Simulation summary

Crystal; Space group; System; Functional; Result
Sn₄Sb; C2/m, no. 12; -; DFT (r2SCAN); "shear modulus μ 22 GPa; modulus of elasticity in tension 58 GPa"
Na₃InCr₂Se₆; C2/m, no. 12; -; DFT (r2SCAN); θ_CW 118 K
SrNi₂P₄; Fddd, no. 70; -; DFT (r2SCAN); "mean Sr Bader volume 17.7 Å^3; mean Ni Bader volume 13.2 Å^3; mean P Bader volume 18.2 Å^3"
defect-spinel Al₂S₃; -; substitutional Cl on the S site (Cl_S), Wyck. 16h, x/a = 0, y/b = 0.01, z/c = 0.08; hybrid DFT (HSE06); "(+/0) level relative to the valence band maximum 2.54 eV; (+/0) level's depth below the conduction band minimum 0.05 eV"